Simulation summary

| crystal | space group | functional | remark | result |
|---|---|---|---|---|
| PbHg4S5 | I4/mmm, no. 139 | N12 | - | conventional cell volume (Z = 2) 437.2 Å³ |
| LiLuS2 | I4_1/amd, no. 141 | r²SCAN | - | cell volume V 311.5 Å³; number of formula units Z 4; volume per atom 19.47 Å³ |
| ordered Ge0.25Si0.75 | Pmmn, no. 59 | DFT-LDA | - | unit cell volume (8 atoms) 162.6 Å³ |
| Mn2SnGe | I4mm, no. 107 | r²SCAN | - | conventional cell volume 119.1 Å³; number of formula units Z 2 |
| RhPd4Pt5 | P4/mmm, no. 123 | r²SCAN | - | cell volume V (10 atoms) 150.0 Å³ |
| ordered Cs2Te1.5S1.5 | P2_1, no. 4 | r²SCAN+rVV10 | - | volume of the conventional unit cell 765.0 Å³; number of atoms in the cell 20; volume per atom 38.25 Å³ |
| Ir2ZnGe | P4/mmm, no. 123 | r²SCAN | - | conventional cell volume (4 atoms) 55.20 Å³ |
| Cd2As3I | C2/c, no. 15 | MACE-MPA-0 (machine-learned potential) | - | conventional cell volume 677.5 Å³; number of atoms in the cell 24 |
| ScGaAlN3 | P3m1, no. 156 | GGA-PBEsol | - | unit cell volume (6 atoms) 71.98 Å³ |
| Y2FeRh3 | P63/mmc | r²SCAN | - | unit-cell volume 210.2 Å³; number of atoms in the cell 12; volume per atom 17.52 Å³ |
| SnZn5S6 | P3m1, no. 156 | MACE-MPA-0+D3(BJ) (machine-learned potential) | - | volume of the unit cell (Z = 1) 252.5 Å³; volume per atom 21.04 Å³ |
| WPt3Cu2 | P4/mmm, no. 123 | GGA-PBEsol | - | unit cell volume 83.25 Å³; number of atoms in the cell 6 |
| PbCu16Cd8Si8Te7S24 | Cm, no. 8 | r²SCANh | - | cell volume 2707 Å³; number of formula units Z 2 |
| Co2Pt3Ni3 | Pm, no. 6 | EAM (force field) | - | conventional cell volume 97.22 Å³; number of atoms in the cell 8; volume per atom 12.15 Å³ |
| TiAl3-type TaPd3 | - | AM05 | - | unit cell volume (Z = 2) 118.9 Å³; volume per atom 14.86 Å³ |
| Ta2MoB2 | P4/mbm, no. 127 | r²SCAN | - | unit cell volume (10 atoms) 121.2 Å³ |
| Fe3CuSb4Te4 | Pm, no. 6 | GGA-PBEsol | not the ground state | unit cell volume 328.3 Å³; number of formula units Z 1 |
| C4H6N4O3S2 | P-1, no. 2 | r²SCAN+rVV10 | - | unit-cell volume 392.5 Å³; number of atoms in the cell 38 |
| Ni2HfSnO6 | R3 | RPBE | - | volume of the unit cell (hexagonal axes) 357.4 Å³; number of formula units Z 3 |
| Fe2CoMn | P2/m, no. 10 | GGA-PBEsol | - | volume of the conventional unit cell (4 atoms) 43.15 Å³ |
| SnGe3Si3C | Pm, no. 6 | SevenNet-l3i5 (machine-learned potential) | - | conventional cell volume 327.1 Å³; number of atoms in the cell 16; volume per atom 20.44 Å³ |
| Ga2BiSbO8 | Cmmm, no. 65 | BEEF-vdW | - | cell volume (24 atoms) 284.1 Å³; volume per atom 11.84 Å³ |
| NbTe2 | P63/mmc | rVV10 | - | unit-cell volume 331.9 Å³; number of atoms in the cell 12; volume per atom 27.66 Å³ |
| Sr2CuZnN | P4/mmm | r²SCAN | - | volume of the unit cell (Z = 1) 108.7 Å³ |
| TlInP2Se6 | P-1, no. 2 | GGA-PBEsol | - | cell volume V 524.4 Å³; number of atoms in the cell 20 |
| Sc3RhNi2Sn3 | P-62m, no. 189 | r²SCAN+rVV10 | - | cell volume V (Z = 1) 160.8 Å³ |
| GaAsO3 | R3m | HSE | - | volume of the conventional unit cell (hexagonal axes) 188.4 Å³; number of formula units Z 3 |
| CaPS3 | R-3, no. 148 | rVV10 | - | conventional cell volume (hexagonal axes, Z = 6) 712.2 Å³ |
| W3O6(BO3)2 | P1, no. 1 | r²SCAN | - | unit-cell volume (Z = 1) 248.4 Å³; volume per atom 14.61 Å³ |
| LiMn2FeO4 | I-4 | r²SCAN | - | unit cell volume (16 atoms) 188.2 Å³ |
| AgHSe | Aem2, no. 39 | optB88-vdW | - | cell volume V 248.7 Å³; number of atoms in the cell 12 |
| BaSrMg4As4 | P-3m1 | GGA-PBE | - | volume of the unit cell (10 atoms) 264.9 Å³ |